Simulation summary

Task: estimate the r²SCAN, with independent particles result for Ni₃(O₂)₄ (space group R3̄).
Answer: k_film(193 nm) 0.67 and n_film(193 nm) 1.48

Task: estimate the r²SCAN+U with the gap of HSE06, with independent particles result for NiTi₂O₅ (space group C2/c).
Answer: k_film(193 nm) 1.18 and n_film(193 nm) 2.38

Task: estimate the r²SCAN+rVV10 with the gap of HSE06, with independent particles result for NaLiTe (space group Pnma).
Answer: k_film(193 nm) 2.23 and n_film(193 nm) 1.92

Q: What does r²SCAN with the gap of HSE06, with independent particles give for Ba2SmSbO6 (space group Fm-3m)?
A: The k_film(193 nm) is 0.05 and the n_film(193 nm) is 2.63.